Calculations on HgAg3 (Pm-3m) with PET-OMAD-S (machine-learned potential) yield a conventional cell volume (Z = 1) of 70.01 Å³ and a volume per atom of 17.50 Å³.